When Al4SnO7 (Pmn21, #31) is calculated with DFT-r2SCAN, the incompressibility is 53 GPa.
When NiZrSe5 (P21/m, #11) is calculated with r²SCAN+rVV10, the ΔH_f is -0.83 eV/atom.
We ran DFT-r2SCAN on Hf3Pd2Si4 (C2/m) and found that its real dielectric function ε_1(633 nm) is 2.5 and its ε_2 at 633 nm is 21.
When C12H9Br2NO2S (P-1) is calculated with r²SCAN+rVV10 shifted to the HSE06 gap, the zero-frequency electronic refractive index is 1.82, the optical dielectric constant is 3.31, the n at 589 nm is 1.87, the Δn (long-wavelength limit) is 0.265, the Δn at 589 nm is 0.289 and the V-number is 23.
We ran DFT-r2SCAN on Hf3Pd2Zn (P4mm) and found that its incompressibility is 144 GPa.
When Cd3Sc3As3Se2S (Cm, #8) is calculated with DFT-r2SCAN, the low-frequency dielectric constant is 11.3.
When Ga5N2P2As (R3m, #160) (on the lattice of Al5N2P2As) is calculated with DFT-PBEsol, the DOS near E_F (about ±0.2 eV) is 0.057 states/eV per atom.
We ran DFT-r2SCAN on V3Cr4Mn (P4/mmm, #123) and found that its unscreened Drude ħω_p is 4.22 eV, its minimum principal-axis bare plasma energy ħω_p,min is 2.92 eV, its position of the lowest plasmon resonance is 11.73 eV, its solar absorptance at zero transmittance is 45 %, its visible light transmittance of a 10 nm film is 15 % and its width of the hyperbolic region is 0.00 eV.
When electrons in KLaS2 (R-3m) is calculated with HSE06 + SOC, the thermoelectric power (TEP) at 600 K with doping of 1e+18 per cubic centimetre is -635 μV/K, the thermoelectric power (TEP) at 600 K with doping of 1e+19 per cubic centimetre is -437 μV/K, the thermoelectric power (TEP) at 600 K with doping of 1e+20 per cubic centimetre is -243 μV/K and the thermoelectric power (TEP) at 600 K with doping of 1e+21 per cubic centimetre is -86 μV/K.
When TaVSn (Cmcm) is calculated with DFT-r2SCAN, the free-carrier plasma frequency is 2.15 eV, the root mean square (RMS) electron velocity on the Fermi surface is 2.31 ×10⁵ m/s, the ρ_0 × λ is 26.7 ×10⁻¹⁶ Ω m², the smallest principal plasma frequency is 1.89 eV, the Drude plasma energy (maximum over directions) is 2.59 eV and the ρ_0λ along the best axis is 19.8 ×10⁻¹⁶ Ω m².
When Ti2CN4 (P-3m1, #164) is calculated with PET-MAD-S 1.6 (machine-learned potential), the ΔH_f is -1.06 eV/atom.
When Co2Mn4O11 (C2/c) is calculated with r²SCAN+U, the shear modulus is 149 GPa and the modulus of elasticity is 368 GPa.